Calculated properties

crystal, space group, theory, remark, result
trigonal Ca₂MgS₃, P3̄m1, HSE06, -, unit cell volume 127.1 Å³; number of atoms in the cell 6; volume per atom 21.18 Å³
rhombohedral LiMoTe₂Cl, R3m, r2SCAN+rVV10, -, conventional cell volume (hexagonal axes) 705.3 Å³; number of formula units Z 6; volume per atom 23.51 Å³
tetragonal SrPd₂As₄, I4/mmm, PBEsol, -, unit cell volume (Z = 2) 317.8 Å³
monoclinic BaCo₂O₃, P2/m, MACE-MPA-0 (machine-learned potential), doubtful: it relaxed to a cell whose proportions differ from the given one's by over 8%, volume of the conventional unit cell 96.58 Å³; number of atoms in the cell 6
orthorhombic Tl₂VI₂Br₄, Immm, r2SCAN+U+rVV10, -, cell volume (18 atoms) 577.4 Å³; volume per atom 32.08 Å³
tetragonal Rh₄Cu, I4/m, r2SCAN, -, conventional cell volume 133.5 Å³; number of formula units Z 2
monoclinic Rb₃PrAc₂Se₆, C2/m, r2SCAN+rVV10, -, cell volume (Z = 2) 836.6 Å³
TiTa2Si6, C222, PBE, -, conventional cell volume 260.9 Å³; number of formula units Z 2
monoclinic In₃GaAlAs₅, Cm, AM05, -, cell volume V (20 atoms) 520.9 Å³
Cu4Mn3O8, P2/m, r2SCAN, -, unit cell volume (Z = 1) 183.0 Å³
cubic NbMnCoGa, F4̄3m, SG4, -, unit cell volume 202.9 Å³; number of atoms in the cell 16; volume per atom 12.68 Å³
tetragonal Ti₂CN, P4/mmm, PBEsol, -, unit cell volume 38.41 Å³; number of atoms in the cell 4
Ba6InGaO10, I-42m, r2SCAN+D3(BJ), -, volume of the conventional unit cell (36 atoms) 630.1 Å³
monoclinic Li₃YBi₂S₆, C2/m, r2SCAN, -, unit-cell volume 508.8 Å³; number of atoms in the cell 24; volume per atom 21.20 Å³
orthorhombic YCoHfN₃, Pnma, r2SCAN, -, volume of the conventional unit cell 273.8 Å³; number of atoms in the cell 24
Lu2Mn13O16, C2/m, r2SCAN+U, -, unit-cell volume 716.7 Å³; number of atoms in the cell 62
AgScSeS, R3m, r2SCAN, -, "cell volume (hexagonal axes, Z = 3) 248.0 Å³"
tetragonal LiSrN, P4₂/mmc, r2SCAN, -, conventional cell volume (Z = 2) 108.1 Å³
B20 MnSi, -, PBEsol, -, cell volume (8 atoms) 90.23 Å³; volume per atom 11.28 Å³
Na6LiSc14As7S14, P-3, r2SCAN+rVV10, -, unit cell volume (Z = 1) 836.2 Å³; volume per atom 19.91 Å³
α-Mg₂SiO₄, -, LAK, -, cell volume (Z = 4) 289.0 Å³
trigonal CdMg₃O₄, P3m1, MACE-MPA-0 (machine-learned potential), -, cell volume V 106.0 Å³; number of formula units Z 1
orthorhombic Bi₂Se₃, Pnma, r2SCAN+D4, -, unit cell volume 606.0 Å³; number of atoms in the cell 20
cubic Li₉NS₃, Pm3̄m, PBEsol, -, volume of the conventional unit cell 162.3 Å³; number of formula units Z 1; volume per atom 12.48 Å³
orthorhombic In₂Al₂N₃Sb, Pmm2, r2SCAN, -, volume of the unit cell 144.5 Å³; number of atoms in the cell 8; volume per atom 18.07 Å³
Nb2AsP, Pmc21, PET-OMAD-S (machine-learned potential), -, volume of the conventional unit cell (8 atoms) 133.5 Å³
rhombohedral Ba₄BiO₆, R3̄c, HSE06, -, "unit-cell volume (hexagonal axes, 66 atoms) 1254 Å³; volume per atom 19.00 Å³"
monoclinic C₁₀H₉Br₄N₃Pt, P2₁/m, r2SCAN+rVV10, -, unit cell volume (Z = 2) 685.3 Å³; volume per atom 12.69 Å³
hexagonal WAs, P6₃mc, PET-MAD-S 1.6 (machine-learned potential), -, volume of the conventional unit cell 68.98 Å³; number of atoms in the cell 4
ZrNiP, I41md, r2SCAN+rVV10, -, cell volume V (12 atoms) 176.0 Å³
monoclinic Ta₂Nb₂AsBi₃, C2, PET-OMAD-S (machine-learned potential), -, unit cell volume 337.5 Å³; number of formula units Z 2
rhombohedral LaTlSe₂, R3̄m, optB88-vdW, -, "cell volume (hexagonal axes, Z = 3) 392.3 Å³"